With r²SCAN, we obtain for Ni4Pt [I4/m] (remark: In frozen waves, with the same functional and other k-points, the mode nearest to the one at 147 cm⁻¹ lies at 158, so that frequency is doubtful) a pressure coefficient of the highest-frequency mode of 2.8 cm-1/GPa, a Grueneisen coefficient of the highest-lying vibrational mode of 2.44 and an incompressibility of 224 GPa.
Calculations on Al2 Ca1 S2 Se2 [Cccm] with r²SCAN yield a pressure coefficient of the highest-frequency mode of 6.0 cm-1/GPa, a Grueneisen coefficient of the highest-lying vibrational mode of 0.48, a minimum mode Grüneisen parameter for frequencies at or above 50 cm-1 of 0.07 and an incompressibility of 39 GPa.